Computed values

Q: What does DFT (LDA) give for MnMoN2 in P63/mmc, No. 194?
A: The cell volume (8 atoms) is 70.40 Å³ and the volume per atom is 8.800 Å³.

Q: What does SevenNet-0 (machine-learned potential) give for MgLaPdAg in R3m, No. 160?
A: The cell volume (hexagonal axes) is 276.7 Å³, the number of atoms in the cell is 12 and the volume per atom is 23.06 Å³.

Task: estimate the rVV10 result for Hf3Sn2SSe9 in P3m1, No. 156.
Answer: cell volume (15 atoms) 391.5 Å³ and volume per atom 26.10 Å³

Q: What does r²SCAN+D3(BJ) give for CdTa2O6 (cadmium metatantalate) in C2/m, No. 12?
A: The cell volume (18 atoms) is 237.6 Å³.

Task: estimate the MACE-MPA-0 (machine-learned potential) result for MgCuGaAl3O8 in R3m.
Answer: cell volume (hexagonal axes, Z = 3) 420.1 Å³

Q: What does PET-OMat-S (machine-learned potential) give for MnCu2 in Immm, No. 71 (remark: doubtful: it relaxed to a cell whose proportions differ from the given one's by over 8%)?
A: The cell volume is 75.81 Å³ and the number of formula units Z is 2.

Task: estimate the DFT-r2SCAN result for TaVIr2 in I-4m2, No. 119.
Answer: cell volume 118.7 Å³, number of atoms in the cell 8 and volume per atom 14.83 Å³

Q: What does PET-MAD-S 1.6 (machine-learned potential) give for CsGaTe2 in C2/c?
A: The cell volume (64 atoms) is 2556 Å³.

Q: What does DFT-r2SCAN give for Nb2Fe in Cmcm?
A: The cell volume (Z = 4) is 190.1 Å³.

Task: estimate the MACE-MPA-0 (machine-learned potential) result for WB2 (tungsten diboride) in R-3m, No. 166.
Answer: cell volume (hexagonal axes) 167.5 Å³, number of atoms in the cell 18 and volume per atom 9.305 Å³

Q: What does rSCAN give for cubic cesium tin(IV) bromide?
A: The cell volume (36 atoms) is 1318 Å³.

Task: estimate the DFT-PBEsol result for CsCu4P3 in R-3m.
Answer: cell volume (hexagonal axes) 430.6 Å³, number of formula units Z 3 and volume per atom 17.94 Å³

Q: What does MS0 give for TaTi3C2Si2 in Pmm2, No. 25?
A: The cell volume is 110.5 Å³ and the number of atoms in the cell is 8.

Q: What does DFT-PBEsol give for Ce2NAs in P3m1, No. 156?
A: The cell volume is 100.0 Å³ and the number of formula units Z is 1.

Task: estimate the PET-OMAD-S (machine-learned potential) result for Pt3Al in I4/mcm, No. 140.
Answer: cell volume (16 atoms) 232.2 Å³

Q: What does PET-MAD-S 1.6 (machine-learned potential) give for LiYTe2 in R-3m, No. 166?
A: The cell volume (hexagonal axes, Z = 3) is 342.6 Å³ and the volume per atom is 28.55 Å³.

Task: estimate the DFT-r2SCAN result for ZnInGaSe2S2 in P1, No. 1.
Answer: cell volume 171.0 Å³ and number of formula units Z 1

Task: estimate the PET-OMAD-S (machine-learned potential) result for In2Al3N5 in I-4m2, No. 119.
Answer: cell volume 246.2 Å³, number of formula units Z 2 and volume per atom 12.31 Å³

Q: What does SevenNet-l3i5 (machine-learned potential) give for SrPdGe3 in Fmm2, No. 42?
A: The cell volume is 426.3 Å³, the number of atoms in the cell is 20 and the volume per atom is 21.31 Å³.

Q: What does DFT-r2SCAN give for Zn3CdSb4P4 in P1, No. 1?
A: The cell volume is 287.5 Å³ and the number of formula units Z is 1.

Task: estimate the DFT-r2SCAN result for KTi3C2O2 in R-3m, No. 166.
Answer: cell volume (hexagonal axes) 268.6 Å³ and number of atoms in the cell 24

Task: estimate the DFT-r2SCAN result for Ni2PtTe6 in R-3.
Answer: cell volume (hexagonal axes) 653.0 Å³, number of formula units Z 3 and volume per atom 24.18 Å³

Q: What does DFT-r2SCAN give for dhcp aluminium in P63/mmc, No. 194?
A: The cell volume is 63.67 Å³ and the number of atoms in the cell is 4.

Task: estimate the DFT-PBEsol result for CuCdSn2O6 in R3, No. 146.
Answer: cell volume (hexagonal axes, 30 atoms) 362.8 Å³ and volume per atom 12.09 Å³

Task: estimate the SevenNet-l3i5 (machine-learned potential) result for Na2MnI6 in Fm-3m, No. 225.
Answer: cell volume (Z = 4) 1355 Å³

Q: What does DFT-PBEsol give for ordered Ge0.25Si0.75O2 in Cmmm, No. 65?
A: The cell volume is 197.5 Å³, the number of atoms in the cell is 24 and the volume per atom is 8.229 Å³.

Q: What does r²SCAN+rVV10 give for Hg3In2Se6 in C2, No. 5?
A: The cell volume is 622.4 Å³ and the number of formula units Z is 2.

Q: What does r²SCAN+rVV10 give for TaTe2Cl2 in C2/m, No. 12?
A: The cell volume is 554.6 Å³, the number of atoms in the cell is 20 and the volume per atom is 27.73 Å³.

Q: What does optB86b-vdW give for Al3PS3 in Cm?
A: The cell volume (Z = 2) is 298.2 Å³.

Q: What does DFT-PBEsol give for RuCoSi2 in P4/mmm, No. 123?
A: The cell volume (Z = 1) is 45.67 Å³ and the volume per atom is 11.42 Å³.

Task: estimate the DFT-r2SCAN result for ScCo3B2 in P6/mmm, No. 191.
Answer: cell volume (6 atoms) 60.54 Å³ and volume per atom 10.09 Å³

Task: estimate the DFT-PBEsol result for Ta2CrMn3 in R-3m, No. 166.
Answer: cell volume (hexagonal axes) 233.0 Å³ and number of formula units Z 3